Simulation summary

1. Mg2Pb in Fm-3m: BEEF-vdW isotropic shear modulus 21.3 GPa, isotropic Young's modulus 52.3 GPa, isotropic Poisson's ratio 0.228, elastic constant C11 52.6 GPa, elastic constant C12 21.8 GPa, elastic constant C13 21.8 GPa [experiment: shear modulus = 28.4 GPa (Voigt average from measured stiffnesses), Young's modulus = 68.2 GPa, Poisson's ratio = 0.21, C11 = 71.7 GPa, C12 = 22.1 GPa]
2. HgLiBr$_3$ in C2/m: sX-LDA calculated smallest direct gap 2.727 eV
3. NiFeBaAs$_2$ in I$\bar{4}$m2: r2SCAN elastic constant (C11) 131 GPa, elastic constant (C12) 21.7 GPa, elastic constant (C13) 53.3 GPa, elastic constant (C33) 84.1 GPa, elastic constant (C44) 39.1 GPa, elastic constant (C66) 30.5 GPa
4. CuRh$_5$Y$_6$ in Cmmm: r2SCAN reflectance (450 nm) 35 %, reflectance (550 nm) 44 %, reflectance (633 nm) 56 %, reflectance (650 nm) 58 %
5. Y4MgNi in F-43m: r2SCAN field gradient Vzz (Mg) -0.14 ×10²¹ V/m², field gradient's asymmetry (Mg) 0.00, quadrupole coupling size (Mg) 0.666 MHz, highest NQR line (Mg) 0.200 MHz, field gradient Vzz (Ni) 7.48 ×10²¹ V/m², field gradient's asymmetry (Ni) 0.00
6. PdKPS$_4$(1 0 2) in P4$_2$/mnm, terminated by a half layer of P over S, from the bulk band edges: HSE06 surface ionization energy 6.1 eV
7. InSbTe$_2$ in R3m: rVV10 lowest optical phonon at the zone centre (negative if imaginary) 44.43 cm⁻¹
8. HZO(1 0 1) in P$\bar{4}$m2, terminated by O over O and HfZr, from the bulk band edges: r2SCAN surface ionization energy 7.5 eV
9. Re2Co21B6 in Fm-3m: r2SCAN bulk modulus 265 GPa
10. Fe$_2$ScGe$_2$ in I4/mmm: r2SCAN volume 16 Å³/atom
11. CuCeCsS$_3$ in Cmcm, hole carriers: HSE06 with spin–orbit coupling highest power factor over relaxation time (with a coefficient of at least 100 microvolt per K, 300 K) 5.9 ×10¹⁰ W/(m K² s)
12. C9H12LiNO3 in P-1: r²SCAN+rVV10 mean Bader basin volume (Li) 3.1 Å³, mean Bader basin volume (C) 9.3 Å³, mean Bader basin volume (O) 15.9 Å³, mean Bader basin volume (N) 11.0 Å³, mean Bader basin volume (H) 6.3 Å³
13. diamond cubic Si in Fd-3m, C on Si's site next to interstitial Fe: HSE06 binding energy (positive if they attract) (C_Si(0) + Fe_i(+1) → C_Si–Fe_i(+1)) -0.03 eV, binding energy (positive if they attract) (C_Si(0) + Fe_i(0) → C_Si–Fe_i(0)) -0.13 eV
14. LuTeO$_3$F in P2$_1$/m: r2SCAN energy above hull 18 meV/atom, cohesive energy 5.29 eV/atom, density 6.08 g/cm³, formation energy with spin-orbit coupling -2.616 eV/atom
15. Zn$_3$RhBa$_2$Ge$_4$ in P$\bar{4}$m2: r2SCAN field gradient Vzz (Ba) 1.02 ×10²¹ V/m², field gradient's asymmetry (Ba) 0.10, quadrupole coupling size (Ba) 5.85 MHz, highest NQR line (Ba) 2.93 MHz, field gradient Vzz (Rh) 3.97 ×10²¹ V/m², field gradient's asymmetry (Rh) 0.00
16. Y$_2$Ba$_3$O$_6$ in I4/mmm, hole carriers: r²SCAN with spin–orbit coupling highest power factor over relaxation time (with a coefficient of at least 100 microvolt per K, 300 K) 5.7 ×10¹⁰ W/(m K² s)
17. C$_{12}$H$_{16}$Cl$_2$CuN$_4$O$_2$ in P$\bar{1}$: r²SCAN+rVV10 field gradient Vzz (Cu) -9.86 ×10²¹ V/m², field gradient's asymmetry (Cu) 0.14, quadrupole coupling size (Cu) 52.4 MHz, highest NQR line (Cu) 26.3 MHz, field gradient Vzz (O) 16.3 ×10²¹ V/m², field gradient's asymmetry (O) 0.57
18. manganese tetrafluoride in P4$_2$/mnm: r²SCAN+U+rVV10 distance to the next valence band of its spin 0.00 eV
19. zinc-blende HgSe in F-43m: PBEsol density 8.05 g/cm³, energy above competing phases -150 meV/atom, states at Fermi level 0.01 per eV per atom [experiment: density = 8.266 g/cm³ (tiemannite)]
20. CrWV in Cmcm: r2SCAN bulk modulus 263 GPa
21. Pa-3 PdSb2(111) on I41/amd NbBO4(110): r²SCAN+rVV10 shortest distance across 2.15 Å
22. AlNiTm in P$\bar{6}$2m: r2SCAN bulk modulus 106 GPa
23. V$_3$NbO$_8$ in Cm: HSE06 calculated band gap 2.4 eV
24. CaAu4Ge2 in C2/m: r2SCAN interband ε2 (0.5 eV) 23, interband ε2 (0.75 eV) 30, interband ε2 (1 eV) 34, interband ε2 (1.25 eV) 33, interband ε2 (1.5 eV) 32, interband ε2 (2 eV) 25